DFT results

- LiZnPO4 (I-4): PET-OMAD-S+D3(BJ) (machine-learned potential) cell volume (14 atoms) 161.5 Å³
- Cs2AlHF4 (P4/mmm): SevenNet-l3i5 (machine-learned potential) unit cell volume 173.4 Å³, number of atoms in the cell 8
- CsI3 (Pnma): PET-OMAD-S (machine-learned potential) unit cell volume 739.4 Å³, number of formula units Z 4
- LiNbF6 (Fm-3m): DFT-r2SCAN volume of the unit cell (32 atoms) 478.4 Å³, volume per atom 14.95 Å³
- Sc4CSeS2 (Cmme): DFT-r2SCAN conventional cell volume 555.6 Å³, number of formula units Z 4
- wurtzite AlSb (P63mc): DFT-PBEsol unit cell volume 116.6 Å³, number of formula units Z 2
- Cu2TeCl6 (R-3): HSE06+D3 cell volume V (hexagonal axes, 27 atoms) 684.6 Å³, volume per atom 25.36 Å³
- RbCaCuH4 (P21/m): DFT-r2SCAN cell volume 213.8 Å³, number of atoms in the cell 14
- NbNi3 (P63/mmc): DFT-PBEsol unit cell volume 94.99 Å³, number of formula units Z 2
- Cs2PbGe (R3): DFT-r2SCAN volume of the conventional unit cell (hexagonal axes) 8874 Å³, number of formula units Z 48, volume per atom 46.22 Å³
- TiCo2PtSi4 (Pm): DFT-r2SCAN unit cell volume (8 atoms) 109.2 Å³
- CO2 (P6422): DFT-PBE conventional cell volume (Z = 3) 74.60 Å³
- CaMg3O2S2 (C2): r2SCAN+rVV10 cell volume (16 atoms) 265.0 Å³, volume per atom 16.56 Å³
- NiAgPd3Al (P-6m2): EAM (force field) volume of the unit cell 91.19 Å³, number of formula units Z 1, volume per atom 15.20 Å³
- theta-Al2Cu (I4/mcm): PET-OMat-S (machine-learned potential) unit-cell volume 178.5 Å³, number of atoms in the cell 12
- Ne (Im-3m): rVV10 (remark: doubtful: two programs disagree under rVV10) cell volume 36.45 Å³, number of atoms in the cell 2